First-principles data

At the PBEsol level, SnGe₃Si₂N₈ in No. 6 shows a unit cell volume (14 atoms) of 171.2 Å³. According to r2SCAN, Cd₂OSe in No. 122 has a volume of the unit cell of 348.0 Å³, a number of formula units Z of 4 and a volume per atom of 21.75 Å³.